- tetragonal Ge2 S1 Se3 (I41/acd, tetragonal): r2SCAN+rVV10 energy of formation -0.3 eV/atom
- PbBiO2Cl (Cmcm): vdW-DF3-opt2 energy of formation -1.4 eV/atom
- orthorhombic Cl5 Ga1 Sn1 (Immm, orthorhombic): optB88-vdW (remark: doubtful: it includes the strain energy of another functional's geometry) energy of formation -1.3 eV/atom
- BaSnF4 (Amm2): r²SCAN energy of formation -3.3 eV/atom